First-principles data

| Crystal | Functional | Remark | Result |
|---|---|---|---|
| P4/nmm NaMgAs(001) on P-3m1 MgI2(0001) | r²SCAN+rVV10 | - | separation work 0.186 J m-2; shortest interfacial contact distance 3.16 Å; interface dipole 0.0209 eV |
| AlN(10-10) (P6_3mc)/SrO2(001) (I4/mmm) | r²SCAN+rVV10 | - | separation work 1.20 J m-2; shortest interfacial contact distance 1.93 Å; interface dipole 1.89 eV |
| Ho(0001) (P6_3/mmc)/YScO3(110) (Pnma) | r²SCAN+rVV10 | this method failed a lab check: work of separation | separation work 2.20 J m-2 |
| GeS(001) (Pnma)/BaO(100) (Fm-3m) | r²SCAN+rVV10 | - | separation work 0.438 J m-2; shortest interfacial contact distance 1.77 Å; interface dipole 1.94 eV |
| CuInSe2(110) (I-42d)/AlGaAs2(100) (P-4m2) [zincblende (110)] | r²SCAN+rVV10 | - | separation work 1.55 J m-2; shortest interfacial contact distance 2.33 Å; interface dipole 0.02 eV |
| W(110) coating on anti-CdI2-type Nb2C(01−11) | r²SCAN+rVV10 | - | ideal work of separation (W_sep) 4.87 J m-2; adhesion work (no more than twice the surface energy of the metal) 4.87 J m-2; contact angle 75.8 °; equilibrium interface separation deq 1.84 Å |
| LaBr3(10-11) (P6_3/m)/V2Se9(110) (C2/c) | r²SCAN+rVV10 | - | separation work 0.27 J m-2; shortest interfacial contact distance 2.93 Å; interface dipole 0.37 eV |
| CuGaTe2(110) (I-42d)/CuInSe2(110) (I-42d) | r²SCAN+rVV10 | - | separation work 1.04 J m-2; shortest interfacial contact distance 2.37 Å; interface dipole -0.11 eV |
| In(001) (I4/mmm)/Nb2Se(001) (C2/m) | r²SCAN+rVV10 | - | separation work 0.948 J m-2; shortest interfacial contact distance 2.87 Å; contact potential 0.367 eV |
| YSi(001) (Cmcm)/AlInP2(112) (P-4m2) [zincblende (110)] | r²SCAN+rVV10 | this method failed a lab check: work of separation | separation work 1.24 J m-2 |
| SrGeO3(11-1) (C2/c)/Se(10-10) (P3_121) | r²SCAN+rVV10 | - | separation work 0.26 J m-2; shortest interfacial contact distance 2.55 Å; interface dipole 0.11 eV |
| I4/mmm Th2N2Te(101) on P63mc InN(10-10) | r²SCAN+rVV10 | - | separation work 1.30 J m-2; shortest interfacial contact distance 2.21 Å; interface dipole -1.64 eV |